First-principles data

MoO6V3 [No. 146] / a test of r2SCAN+U's magnetic order (no splitting calculated) (remark: not an altermagnet) / mean altermagnetic splitting in HSE06 0.000 eV
La2Pt4Sr3Zn2 [No. 164] / r2SCAN+rVV10 / wavelength (dip in reflectance) 400 nm / reflectance (dip in reflectance) 27 %
Ag6PdY2 [No. 12] / r²SCAN / interband ε2 (0.5 eV) 56 / interband ε2 (0.75 eV) 33 / interband ε2 (1 eV) 29 / interband ε2 (1.25 eV) 24 / interband ε2 (1.5 eV) 21 / interband ε2 (2 eV) 12
Pm-3m TbZn(100) on Fm-3m SrO(100) / r2SCAN+rVV10 with HSE06 band edges (remark: this method failed a lab check: a barrier's change between two metals on one substrate; 4f levels left out) / electron barrier 0.358 eV / hole barrier 4.42 eV
AgHg2GaS4 [I-42m], holes / r2SCAN + SOC (remark: The undoped crystal's own electrons and holes change the coefficient by 10 μV/K or more up to 10¹⁸ per cm³ at 600 K and up to 10¹⁹ at 900 K, and the second set's often at heavier doping and lower temperature too. Those values, of which some even have their sign reversed, hang on the gap, and on giving electrons and holes the same relaxation time. r2SCAN usually makes a gap too narrow. HSE06 gives these bands a gap of 1.20 eV) / highest power factor over relaxation time (300 K) 15 ×10¹⁰ W/(m K² s) / highest power factor over relaxation time (600 K) 39 ×10¹⁰ W/(m K² s) / highest power factor over relaxation time (900 K) 54 ×10¹⁰ W/(m K² s)
Cs4Se9Sn3Sr [No. 146] / r2SCAN+rVV10 / field gradient Vzz (Sr) -1.11 ×10²¹ V/m² / field gradient's asymmetry (Sr) 0.00 / quadrupole coupling size (Sr) 8.20 MHz / highest NQR line (Sr) 1.37 MHz / field gradient Vzz (Sn) 9.83 ×10²¹ V/m² / field gradient's asymmetry (Sn) 0.85
GaK [No. 62] / r²SCAN / interband ε2 (0.5 eV) 15 / interband ε2 (0.75 eV) 4.8 / interband ε2 (1 eV) 2.3 / interband ε2 (1.25 eV) 2.4 / interband ε2 (1.5 eV) 3.1 / interband ε2 (2 eV) 10
Hf2SSe2Te [No. 156], ε_[11-20] = -0.75%, uniaxial / r2SCAN+rVV10 / density of states within about 0.2 eV of the Fermi level 0.181 states/eV per atom
MgSeTe4Zn4 [No. 160] / HSE06+D3 / energy of formation -0.69 eV/atom
Zr2InN [R-3m] / HSE / calculated band gap 0.00 eV
S3Se3Sn2Ti [No. 156], under 2 GPa pressure / rVV10 / lowest optical phonon at the zone centre (negative if imaginary) 26.57 cm⁻¹
Au2GaInLa [No. 129] / r²SCAN / calculated band gap with spin-orbit coupling 0.00 eV